Computed values

half-Heusler titanium nickel tin [#216]
functional: r2SCAN
Fröhlich α (electrons): 0.215
electron-polaron binding energy Eb: 7.7 meV
electron-polaron mass m_pol: 0.86 mₑ
hole Fröhlich coupling constant: 0.279
binding energy of the hole polaron: 10 meV

C2H4Ba2F2O6S2 [#14]
functional: r²SCAN+rVV10 and r²SCAN
Fröhlich α (electrons): 5.28
electron-polaron binding energy Eb: 189 meV
averaged LO-phonon energy ELO: 33 meV

LaGeS3 [#14]
functional: r2SCAN
Fröhlich α (electrons): 2.36
electron-polaron binding energy Eb: 71 meV
electron-polaron mass m_pol: 2.1 mₑ
hole Fröhlich coupling constant: 2.18
binding energy of the hole polaron: 65 meV
effective mass of the hole polaron: 1.7 mₑ

BaAgB3S6 [#9]
functional: r2SCAN
Fröhlich α (electrons): 3.19
electron-polaron binding energy Eb: 76 meV
electron-polaron mass m_pol: 3.7 mₑ
hole Fröhlich coupling constant: 2.82
binding energy of the hole polaron: 67 meV
effective mass of the hole polaron: 2.7 mₑ